Calculated properties

CoPdSc3 (Fmmm) | r2SCAN | mean Bader effective charge QB of Sc 1.38 e | mean Bader effective charge QB of Co -2.26 e | mean Bader effective charge QB of Pd -1.87 e
K2O19Si8Zn2 (C2) | r2SCAN | Pugh ratio (K/G) 1.31 | P-wave velocity VP 5.87 km s⁻¹ | transverse acoustic velocity 3.61 km s⁻¹ | Debye velocity 3.98 km s⁻¹ | characteristic Debye temperature Θ 499 K | minimum phonon thermal conductivity 1.3 W/(m·K)
Ba3Ge6N4O9 (P3) | r2SCAN | most intense Raman peak 827 cm-1 | percentage contribution of the strongest mode to the total integrated Raman intensity 14 | absolute Raman efficiency of the dominant peak 68 ×10⁻⁹ per cm per sr | Raman scattering efficiency integrated over the whole spectrum 490 ×10⁻⁹ per cm per sr | isotropic average of the electronic dielectric tensor 3.46
I41/amd TbPO4(110)/4H SiC(10-10) interface | r2SCAN+rVV10 | work of separation W_sep 0.948 J m⁻² | shortest interfacial contact distance 1.55 Å | interface dipole (ID) -0.968 eV
Ba2F8La (Immm) | r2SCAN | real part of the relative permittivity at 633 nm 1.6 | ε2 at 633 nm 0.33
Ca3SnTe4 (R-3m) | r2SCAN | r2SCAN electronic dielectric constant 8.11
MgSe(10-14) (R3m), top layer Se, then Mg, from the bulk band edges | HSE06 | surface ionization potential (IP) 6.55 eV
Co3In2 (P-3m1) | PBEsol | compression modulus 125 GPa